DFT results

We ran GGA-PBE on cubic boron nitride (ε_biax = +1% in the (110) plane) and found that its hole mass (harmonic mean over directions) is 0.522 m_e.